Computed values

Q: What does r²SCAN give for Ba2Y2Zn8O13 [Cm]?
A: The electrons per atom (filled shells, Ba 5p) is 5.9, the band centre from the valence band top (filled shells, Ba 5p) is -11.38 eV, the electrons per atom (filled shells, Y 4d) is 1.2, the band centre from the valence band top (filled shells, Y 4d) is -2.83 eV, the electrons per atom (filled shells, Zn 3d) is 9.9 and the band centre from the valence band top (filled shells, Zn 3d) is -4.72 eV.

Q: What does r²SCAN+rVV10 give for Sr$_3$InO [C2/m]?
A: The electrons per atom (filled shells, In 5s) is 1.7, the band centre from the Fermi level (filled shells, In 5s) is -5.11 eV, the electrons per atom (filled shells, In 5p) is 3.1, the band centre from the Fermi level (filled shells, In 5p) is -1.05 eV, the electrons per atom (filled shells, O 2p) is 5.4 and the band centre from the Fermi level (filled shells, O 2p) is -3.70 eV.

Task: estimate the r²SCAN+rVV10 result for PdVSe$_4$ [Cm].
Answer: electrons per atom (filled shells, Pd 4d) 8.7, band centre from the Fermi level (filled shells, Pd 4d) -4.38 eV, electrons per atom (filled shells, V 3d) 3.8, band centre from the Fermi level (filled shells, V 3d) -2.19 eV, electrons per atom (filled shells, Se 4p) 4.3 and band centre from the Fermi level (filled shells, Se 4p) -3.23 eV

Task: estimate the r²SCAN+rVV10 result for CsRb3Au6S5 [P31m].
Answer: electrons per atom (filled shells, Cs 5p) 6.0, band centre from the valence band top (filled shells, Cs 5p) -7.86 eV, electrons per atom (filled shells, Rb 4p) 6.0, band centre from the valence band top (filled shells, Rb 4p) -10.67 eV, electrons per atom (filled shells, Au 5d) 9.6 and band centre from the valence band top (filled shells, Au 5d) -3.11 eV

Q: What does r²SCAN give for TaCrB$_3$ [Cmcm]?
A: The electrons per atom (filled shells, Ta 5d) is 3.9, the band centre from the Fermi level (filled shells, Ta 5d) is -4.83 eV, the electrons per atom (filled shells, Cr 3d) is 5.1, the band centre from the Fermi level (filled shells, Cr 3d) is -2.39 eV, the electrons per atom (filled shells, B 2p) is 2.5 and the band centre from the Fermi level (filled shells, B 2p) is -5.81 eV.

Task: estimate the r²SCAN result for Ni$_3$Cu$_{13}$ [Amm2].
Answer: electrons per atom (filled shells, Ni 3d) 9.0, band centre from the Fermi level (filled shells, Ni 3d) -1.49 eV, electrons per atom (filled shells, Cu 3d) 9.8 and band centre from the Fermi level (filled shells, Cu 3d) -3.03 eV

Task: estimate the r²SCAN result for Bi2InGaO6 [P21/c].
Answer: electrons per atom (filled shells, Bi 6s) 1.8, band centre from the valence band top (filled shells, Bi 6s) -8.23 eV, electrons per atom (filled shells, Bi 6p) 1.3, band centre from the valence band top (filled shells, Bi 6p) -3.72 eV, electrons per atom (filled shells, In 5s) 0.6 and band centre from the valence band top (filled shells, In 5s) -5.66 eV

Task: estimate the r²SCAN+U result for CuMn3Fe8O16 [R3m].
Answer: electrons per atom (filled shells, Cu 3d) 9.3, band centre from the Fermi level (filled shells, Cu 3d) -2.08 eV, electrons per atom (filled shells, Mn 3d) 5.2, band centre from the Fermi level (filled shells, Mn 3d) -2.49 eV, electrons per atom (filled shells, Fe 3d) 5.7 and band centre from the Fermi level (filled shells, Fe 3d) -6.44 eV

Task: estimate the r²SCAN+rVV10 result for K$_3$SrIn$_3$I$_8$ [R$\bar{3}$m].
Answer: electrons per atom (filled shells, K 3p) 6.0, band centre from the valence band top (filled shells, K 3p) -13.39 eV, electrons per atom (filled shells, In 5s) 2.0, band centre from the valence band top (filled shells, In 5s) -2.53 eV, electrons per atom (filled shells, In 5p) 0.9 and electrons per atom (filled shells, I 5p) 5.5

Task: estimate the r²SCAN+rVV10 result for RbAgCu$_2$Br$_4$ [I222].
Answer: electrons per atom (filled shells, Br 4p) 5.6 and band centre from the valence band top (filled shells, Br 4p) -3.43 eV

Task: estimate the r²SCAN+rVV10 result for ordered Mg$_{0.75}$Zn$_{0.25}$Te [P$\bar{4}$3m].
Answer: electrons per atom (filled shells, Zn 3d) 10, band centre from the valence band top (filled shells, Zn 3d) -6.31 eV, electrons per atom (filled shells, Te 5s) 1.9, band centre from the valence band top (filled shells, Te 5s) -10.19 eV, electrons per atom (filled shells, Te 5p) 5.3 and band centre from the valence band top (filled shells, Te 5p) -1.60 eV

Q: What does r²SCAN give for Zr3Co5B2 [P4/mbm]?
A: The electrons per atom (filled shells, Zr 4d) is 3.1, the band centre from the Fermi level (filled shells, Zr 4d) is -2.64 eV, the electrons per atom (filled shells, Co 3d) is 7.8, the band centre from the Fermi level (filled shells, Co 3d) is -2.27 eV, the electrons per atom (filled shells, B 2p) is 2.7 and the band centre from the Fermi level (filled shells, B 2p) is -4.11 eV.

Task: estimate the r²SCAN result for Eu$_6$AsO$_{12}$ [R$\bar{3}$].
Answer: electrons per atom (filled shells, Eu 5d) 1.2, band centre from the Fermi level (filled shells, Eu 5d) -2.91 eV, electrons per atom (filled shells, Eu 4f) 6.2, band centre from the Fermi level (filled shells, Eu 4f) -1.05 eV, electrons per atom (filled shells, As 4s) 0.7 and band centre from the Fermi level (filled shells, As 4s) -9.04 eV

Q: What does r²SCAN give for LaSc$_2$Zr [R3m]?
A: The electrons per atom (filled shells, La 5d) is 2.7, the band centre from the Fermi level (filled shells, La 5d) is -1.12 eV, the electrons per atom (filled shells, La 4f) is 0.1, the band centre from the Fermi level (filled shells, La 4f) is -0.58 eV, the electrons per atom (filled shells, Sc 3d) is 1.7 and the band centre from the Fermi level (filled shells, Sc 3d) is -0.89 eV.

Q: What does r²SCAN+rVV10 give for Tl$_3$Pb$_2$PaS$_6$ [C2/m]?
A: The electrons per atom (filled shells, Pa 6d) is 2.8, the electrons per atom (filled shells, Pa 5f) is 1.7, the band centre from the valence band top (filled shells, Pa 5f) is -1.11 eV, the electrons per atom (filled shells, S 3p) is 4.5 and the band centre from the valence band top (filled shells, S 3p) is -1.87 eV.

Task: estimate the r²SCAN+U result for LaCe$_2$UO$_8$ [Pmmm].
Answer: electrons per atom (filled shells, Ce 4f) 0.8, band centre from the valence band top (filled shells, Ce 4f) -2.39 eV, electrons per atom (filled shells, U 6d) 1.5, band centre from the valence band top (filled shells, U 6d) -4.42 eV, electrons per atom (filled shells, U 5f) 2.5 and band centre from the valence band top (filled shells, U 5f) -1.96 eV

Task: estimate the r²SCAN+rVV10 result for CsLa$_2$CuS$_4$ [Cmcm].
Answer: electrons per atom (filled shells, Cs 5p) 6.0, band centre from the valence band top (filled shells, Cs 5p) -8.03 eV, electrons per atom (filled shells, La 5d) 1.8, electrons per atom (filled shells, La 4f) 0.2, band centre from the valence band top (filled shells, La 4f) -1.73 eV and electrons per atom (filled shells, Cu 3d) 9.7

Q: What does r²SCAN give for Zr$_3$NiPtAuZn$_3$ [P$\bar{6}$]?
A: The electrons per atom (filled shells, Zr 4d) is 3.3, the band centre from the Fermi level (filled shells, Zr 4d) is -2.34 eV, the electrons per atom (filled shells, Ni 3d) is 8.8, the band centre from the Fermi level (filled shells, Ni 3d) is -2.33 eV, the electrons per atom (filled shells, Pt 5d) is 8.9 and the band centre from the Fermi level (filled shells, Pt 5d) is -4.06 eV.

Task: estimate the r²SCAN+rVV10 result for C$_{11}$H$_{11}$ClN$_2$Sn [P$\bar{1}$].
Answer: electrons per atom (filled shells, Sn 5p) 1.4, band centre from the valence band top (filled shells, Sn 5p) -2.81 eV, electrons per atom (filled shells, C 2p) 2.8, band centre from the valence band top (filled shells, C 2p) -5.41 eV, electrons per atom (filled shells, Cl 3p) 5.5 and band centre from the valence band top (filled shells, Cl 3p) -2.66 eV

Task: estimate the r²SCAN result for CrGeON [Pmc2$_1$].
Answer: electrons per atom (filled shells, Cr 3d) 4.8, band centre from the valence band top (filled shells, Cr 3d) -0.81 eV, electrons per atom (filled shells, Ge 4s) 0.7, band centre from the valence band top (filled shells, Ge 4s) -9.82 eV, electrons per atom (filled shells, Ge 4p) 1.1 and band centre from the valence band top (filled shells, Ge 4p) -5.95 eV

Task: estimate the r²SCAN+rVV10 result for BaLaMnSe$_3$ [Cmcm].
Answer: electrons per atom (filled shells, Ba 5p) 6.0, band centre from the Fermi level (filled shells, Ba 5p) -14.67 eV, electrons per atom (filled shells, La 5d) 2.1, electrons per atom (filled shells, La 4f) 0.2, band centre from the Fermi level (filled shells, La 4f) -3.03 eV and electrons per atom (filled shells, Mn 3d) 5.5

Task: estimate the r²SCAN result for Y$_2$Zr$_3$Ni$_4$ [P2$_1$/c].
Answer: electrons per atom (filled shells, Y 4d) 2.1, band centre from the Fermi level (filled shells, Y 4d) -2.05 eV, electrons per atom (filled shells, Zr 4d) 3.2, band centre from the Fermi level (filled shells, Zr 4d) -2.06 eV, electrons per atom (filled shells, Ni 3d) 8.8 and band centre from the Fermi level (filled shells, Ni 3d) -2.24 eV

Q: What does r²SCAN+U give for Sr$_2$CuRhO$_5$ [Cmc2$_1$]?
A: The electrons per atom (filled shells, Cu 3d) is 9.2, the band centre from the valence band top (filled shells, Cu 3d) is -3.69 eV, the electrons per atom (filled shells, Rh 4d) is 7.1, the band centre from the valence band top (filled shells, Rh 4d) is -3.18 eV, the electrons per atom (filled shells, O 2p) is 5.1 and the band centre from the valence band top (filled shells, O 2p) is -2.89 eV.

Task: estimate the r²SCAN result for KSn(SO$_4$)F [P$\bar{1}$].
Answer: electrons per atom (filled shells, K 3p) 6.0, band centre from the valence band top (filled shells, K 3p) -11.85 eV, electrons per atom (filled shells, Sn 5s) 1.7, band centre from the valence band top (filled shells, Sn 5s) -3.42 eV, electrons per atom (filled shells, Sn 5p) 1.0 and band centre from the valence band top (filled shells, Sn 5p) -3.95 eV

Q: What does r²SCAN+rVV10 give for Bi$_7$Sb$_3$ [R3m]?
A: The electrons per atom (filled shells, Sb 5p) is 3.2 and the band centre from the Fermi level (filled shells, Sb 5p) is -2.85 eV.

Q: What does r²SCAN give for RbCuPdS$_5$ [P2$_1$/m]?
A: The electrons per atom (filled shells, Rb 4p) is 6.0, the band centre from the valence band top (filled shells, Rb 4p) is -10.66 eV, the electrons per atom (filled shells, Cu 3d) is 9.7, the band centre from the valence band top (filled shells, Cu 3d) is -2.19 eV, the electrons per atom (filled shells, Pd 4d) is 9.1 and the band centre from the valence band top (filled shells, Pd 4d) is -2.67 eV.

Q: What does r²SCAN+U give for Ga$_2$V$_2$O$_7$ [C2/c]?
A: The electrons per atom (filled shells, O 2p) is 4.9 and the band centre from the valence band top (filled shells, O 2p) is -4.58 eV.

Task: estimate the r²SCAN result for CaYNi$_4$Si$_4$ [P4/mmm].
Answer: electrons per atom (filled shells, Y 4d) 2.3, band centre from the Fermi level (filled shells, Y 4d) -2.88 eV, electrons per atom (filled shells, Ni 3d) 8.9, band centre from the Fermi level (filled shells, Ni 3d) -2.37 eV, electrons per atom (filled shells, Si 3p) 3.2 and band centre from the Fermi level (filled shells, Si 3p) -3.55 eV

Q: What does r²SCAN give for Sc$_3$Pd$_4$P$_4$ [Immm]?
A: The electrons per atom (filled shells, Sc 3d) is 1.9, the band centre from the Fermi level (filled shells, Sc 3d) is -2.78 eV, the electrons per atom (filled shells, Pd 4d) is 9.1, the band centre from the Fermi level (filled shells, Pd 4d) is -4.15 eV, the electrons per atom (filled shells, P 3p) is 3.8 and the band centre from the Fermi level (filled shells, P 3p) is -4.65 eV.

Q: What does r²SCAN give for Na$_2$PdO$_3$ [C2/m]?
A: The electrons per atom (filled shells, Pd 4d) is 7.9, the band centre from the valence band top (filled shells, Pd 4d) is -3.66 eV, the electrons per atom (filled shells, O 2p) is 5.0 and the band centre from the valence band top (filled shells, O 2p) is -2.62 eV.

Task: estimate the r²SCAN+rVV10 result for Sr$_2$VS$_4$ [P2$_1$/m].
Answer: electrons per atom (filled shells, V 3d) 3.7, band centre from the valence band top (filled shells, V 3d) -3.14 eV, electrons per atom (filled shells, S 3p) 5.0 and band centre from the valence band top (filled shells, S 3p) -3.24 eV

Task: estimate the r²SCAN result for Li$_5$NBr$_2$ [Immm].
Answer: electrons per atom (filled shells, N 2p) 5.0, band centre from the valence band top (filled shells, N 2p) -0.23 eV, electrons per atom (filled shells, Br 4p) 5.7 and band centre from the valence band top (filled shells, Br 4p) -3.78 eV